{"formula": "Fe3O2F4", "sg": "C2/m", "xc": "r2SCAN+U", "elastic constant C44 [GPa]": 58.4, "elastic constant C55 [GPa]": 46.8, "elastic constant C66 [GPa]": 24.4, "elastic constant C15 [GPa]": 5.8, "elastic constant C25 [GPa]": 1.3, "elastic constant C35 [GPa]": 4.9}
{"formula": "K3Tl3CrBr8 (potassium thallium chromium bromide)", "sg": "C2/m", "xc": "r2SCAN+U+rVV10", "net spin moment [μB/atom]": 0.27}
{"formula": "cuprite (copper(I) oxide)", "case": "Cu(i), in the growth limit that most favours this defect", "xc": "r2SCAN with HSE06 band edges", "formation energy E_f of the defect with charge +1 for a Fermi level at the top of the valence band [eV]": 0.90, "formation energy E_f of the defect with charge 0 for a Fermi level at the top of the valence band [eV]": 2.78}
{"formula": "CaY2Cu9 intermetallic", "sg": "R-3m", "xc": "DFT (r2SCAN)", "bare intraband plasma frequency ħω_p [eV]": 4.06, "energy of the lowest-lying plasmon [eV]": 12.05, "plasmonic FOM (−Re ε/Im ε) at 633 nm": 0.83, "solar absorptance of an opaque sample [%]": 30, "T_vis of a 10 nm film [%]": 33, "hyperbolic bandwidth [eV]": 0.00}
{"formula": "CuMgZn2S4", "sg": "I-42m", "xc": "DFT (r2SCAN)", "interband imaginary permittivity ε″ at 0.5 eV": 11, "interband imaginary permittivity ε″ at 0.75 eV": 3.3, "interband imaginary permittivity ε″ at 1 eV": 2.3, "interband imaginary permittivity ε″ at 1.25 eV": 2.4, "interband imaginary permittivity ε″ at 1.5 eV": 1.3, "interband imaginary permittivity ε″ at 2 eV": 0.72}
{"formula": "Y3Pd2Sn4 intermetallic", "sg": "C2/m", "xc": "DFT (r2SCAN)", "first-neighbor distance r(Pd–Sn) [Å]": 2.70, "first-neighbor distance r(Y–Pd) [Å]": 3.00}
{"formula": "TiZn6Rh", "sg": "Fm-3m", "xc": "DFT-PBEsol", "Voigt–Reuss–Hill shear modulus [GPa]": 52.23, "VRH-averaged elastic modulus E [GPa]": 137.9, "stiffness matrix element C11 [GPa]": 173.7, "stiffness matrix element C12 [GPa]": 104.5, "stiffness matrix element C44 [GPa]": 68.85, "Poisson's ratio (Voigt–Reuss–Hill average)": 0.320}
{"formula": "gallium arsenide", "case": "H(i)–O(As)", "xc": "DFT (r2SCAN)", "charge-state transition level (+2/0) referenced to the VBM [eV]": 0.10}
{"formula": "Zr2CdN (zirconium cadmium nitride)", "sg": "Cmcm", "xc": "optB88-vdW", "formation energy from the elements [eV/atom]": -1.13}
{"formula": "MoRu3", "sg": "P63/mmc", "case": "(10-11) surface, ending in 2 Ru over MoRu", "xc": "DFT (r2SCAN)", "perpendicular relaxation of the outermost ruthenium atoms away from the slab's central plane [Å]": -0.14}
{"formula": "hexagonal tricobalt nitride", "case": "V(N)^{×}, N-rich growth conditions", "xc": "DFT (r2SCAN)", "energy of formation with atoms fixed at their unrelaxed positions [eV]": 0.17, "change in total magnetic moment [μB]": 3.6}
{"formula": "Sr2Al3Si (strontium aluminum silicide)", "sg": "R-3m", "xc": "DFT (r2SCAN)", "DOS at the Fermi level [per eV per atom]": 0.42}
{"formula": "La3OsO7 (lanthanum osmium oxide)", "sg": "Cmcm", "xc": "DFT (r2SCAN)", "rms vibrational amplitude of lanthanum along a single axis at T = 0 K [Å]": 0.035, "rms vibrational amplitude of osmium along a single axis at T = 0 K [Å]": 0.026, "rms vibrational amplitude of oxygen along a single axis at T = 0 K [Å]": 0.060}
{"formula": "NaYO2", "sg": "C2/c", "case": "(24-1) surface, ending in NaYO2 over NaYO2, from the bulk band edges", "xc": "DFT (r2SCAN)", "conduction band minimum below the vacuum level [eV]": -0.16}
{"formula": "Ac(CN2)F", "sg": "P21/m", "xc": "r2SCAN shifted to the HSE06 gap", "zero-frequency electronic refractive index": 1.93, "optical permittivity ε_opt": 3.73, "index of refraction at 589 nm": 1.97, "optical birefringence (λ → ∞)": 0.485, "birefringence (λ = 589 nm)": 0.531, "Abbe number V_d": 35}
{"formula": "ScV5Ru6", "sg": "Cmmm", "xc": "DFT (r2SCAN)", "Sc-site V_zz [×10²¹ V/m²]": 0.31, "EFG asymmetry parameter η at the Sc site": 0.87, "Sc NQCC (absolute value) [MHz]": 1.66, "highest ν_NQR(Sc) [MHz]": 0.327}